Calculated properties

With r2SCAN, we obtain for LuPdSn (space group P-62m) a cell volume V of 187.2 Å³ and a number of atoms in the cell of 9.

With HSE06+D3, we obtain for tetragonal Nb5Ga3 (space group No. 140) a cell volume V (Z = 4) of 511.0 Å³.

With r2SCAN+rVV10, we obtain for tetragonal Ca2CdZn2Se5 (space group No. 119) a conventional cell volume of 562.0 Å³ and a number of formula units Z of 2.

Calculations on orthorhombic Mg16Zn16SeS31 (space group No. 44) with r2SCANh yield a volume of the unit cell of 2711 Å³ and a number of formula units Z of 2.

With SOGGA11, we obtain for MgScIn6 (space group P4/mmm) a unit cell volume (Z = 1) of 200.2 Å³ and a volume per atom of 25.02 Å³.

Calculations on rhombohedral MgMnN2 (space group No. 166) with r2SCAN yield a volume of the conventional unit cell (hexagonal axes) of 109.3 Å³, a number of atoms in the cell of 12 and a volume per atom of 9.110 Å³.

With r2SCAN, we obtain for In5Ge3 (space group P-3) a cell volume V (80 atoms) of 2048 Å³.

With HISS+SOC, we obtain for orthorhombic HgZn3Te4 (space group No. 38) a cell volume of 478.3 Å³ and a number of formula units Z of 2.